Calculated properties

Q: What does DFT (LDA) give for niobium metal (Nb)?
A: The mean linear thermal expansion coefficient at 300 K is 6.971 10⁻⁶/K, the mean Grüneisen parameter at 300 K is 1.674, the heat capacity at constant pressure at 300 K is 25.00 J/(mol K) and the entropy at 298.15 K is 35.20 J/(mol K).
Experiment gives it a linear thermal expansion coefficient of 7 10⁻⁶/K (293 to 373 K), a Grüneisen parameter of 1.7, a heat capacity of 24.9 J/(mol K) (bcc, 293 K) and a standard entropy of 36.4 J/(mol K) (bcc, 298.15 K).